DFT results

We ran r2SCAN on Li3AsSe4 (Pmn21) and found that its unit cell volume (16 atoms) is 385.3 Å³.

When PtCuBe2 (Fm-3m) is calculated with MS2, the volume of the unit cell (16 atoms) is 166.6 Å³ and the volume per atom is 10.41 Å³.

We ran LDA on ordered W0.5Mo0.5Te2 (Cm) and found that its volume of the conventional unit cell is 295.2 Å³ and its number of atoms in the cell is 12.

When ZrNb2WC4 (C2/m) is calculated with HSE06, the unit cell volume is 178.9 Å³ and the number of formula units Z is 2.

When zinc-blende CdS (F-43m) is calculated with PET-OMat-S (machine-learned potential), the conventional cell volume is 209.2 Å³, the number of atoms in the cell is 8 and the volume per atom is 26.15 Å³.

When InAlPBi (Pmm2) is calculated with PBEsol, the cell volume V (Z = 1) is 112.7 Å³.

We ran LAK on HfVSi (P4/nmm) and found that its volume of the conventional unit cell is 97.50 Å³ and its number of formula units Z is 2.

We ran HSE06 on AgAlSe2 (R-3m) and found that its unit-cell volume (hexagonal axes) is 279.2 Å³ and its number of formula units Z is 3.

We ran optB86b-vdW on LiThSb2 (Pbcm) and found that its cell volume V (16 atoms) is 409.9 Å³.

When Li2CdSnSe4 (I-42m) is calculated with MACE-MPA-0 (machine-learned potential), the unit-cell volume is 431.2 Å³, the number of atoms in the cell is 16 and the volume per atom is 26.95 Å³.

When GeSiO4 (I-4) is calculated with rigid-ion Morse (force field) (remark: doubtful), the unit-cell volume is 226.4 Å³ and the number of formula units Z is 2.

We ran r2SCAN on Sr8Bi10O27 (R-3) and found that its unit-cell volume (hexagonal axes) is 2142 Å³ and its number of formula units Z is 3.

When GaAl2Sb3 (Imm2) is calculated with r2SCAN, the unit cell volume is 352.2 Å³ and the number of formula units Z is 2.

We ran SCAN+rVV10 on AuCd (R-3m) and found that its cell volume V (hexagonal axes, 6 atoms) is 109.9 Å³.

We ran r²SCAN+rVV10 on RhOSe (Pnma) and found that its unit cell volume is 365.0 Å³, its number of formula units Z is 8 and its volume per atom is 15.21 Å³.

We ran r²SCAN+U on CoMnV4O12 (C2) and found that its unit cell volume (Z = 2) is 493.2 Å³ and its volume per atom is 13.70 Å³.